Calculated properties

- Sn₈Si₄TeSe₅S₁₀ (#1): r2SCAN+rVV10 unit cell volume 722.4 Å³, number of formula units Z 1
- ScFe₂Ge₂ (#139): DFT-r2SCAN unit cell volume (10 atoms) 155.2 Å³
- CrRuO4 (I41md): r2SCAN+U unit cell volume 246.2 Å³, number of atoms in the cell 24
- SnVGe2 (Pmc21): HISS unit cell volume (8 atoms) 158.9 Å³
- CsTl₃F₄ (#160): DFT-r2SCAN unit cell volume (hexagonal axes, 24 atoms) 589.2 Å³, volume per atom 24.55 Å³
- BaLa₂Al₂Ge₂ (#44): DFT-r2SCAN unit cell volume 391.7 Å³, number of formula units Z 2
- CaMg2Bi2 (P-3m1): r2SCAN+rVV10 unit cell volume 148.6 Å³, number of formula units Z 1, volume per atom 29.72 Å³
- CuB₅S₄ (#82): DFT-PBE unit cell volume (20 atoms) 235.8 Å³, volume per atom 11.79 Å³
- AgCuCoSn (Pmmm): DFT-r2SCAN unit cell volume 59.03 Å³, number of formula units Z 1
- Sr2Ca2MgIn3 (R3m): DFT-r2SCAN unit cell volume (hexagonal axes, Z = 3) 751.3 Å³
- zinc carbodiimide (#131): DFT-r2SCAN unit cell volume 103.2 Å³, number of atoms in the cell 8
- In₂PAs (#5): PET-MAD-S 1.6 (machine-learned potential) unit cell volume (24 atoms) 648.9 Å³
- LaNi4Ga (P-6m2): DFT-r2SCAN unit cell volume (Z = 1) 88.26 Å³, volume per atom 14.71 Å³
- chalcopyrite CuGaTe2 (I-42d): MS1 unit cell volume (Z = 4) 433.0 Å³
- CsCdBiBr6 (P312): DFT (LDA) unit cell volume (Z = 1) 339.4 Å³, volume per atom 37.71 Å³
- Mg3Zn5CdSe9 (P31m): DFT-r2SCAN unit cell volume 440.7 Å³, number of atoms in the cell 18
- Ba₄PdTi₂O₁₀ (#64): DFT-r2SCAN unit cell volume (68 atoms) 1014 Å³
- CaMn2P2 (P-3m1): HISS (remark: doubtful) unit cell volume 106.0 Å³, number of formula units Z 1
- TlGeTaS5 (P-1): DFT-r2SCAN unit cell volume (16 atoms) 392.5 Å³
- Ti₃V₃C₄ (#156): HSE03 unit cell volume (10 atoms) 112.2 Å³
- Tl₂Ag₂TiS₄ (#132): r2SCAN+rVV10 unit cell volume (18 atoms) 444.2 Å³, volume per atom 24.68 Å³
- BaCoF₄ (#36): r2SCAN+U unit cell volume 358.6 Å³, number of formula units Z 4
- CoNi₆Sb (#123): PET-OMat-S (machine-learned potential) unit cell volume (Z = 1) 95.07 Å³, volume per atom 11.88 Å³
- divanadium pentoxide (#12): r2SCAN+D4 unit cell volume 174.7 Å³, number of formula units Z 2, volume per atom 12.48 Å³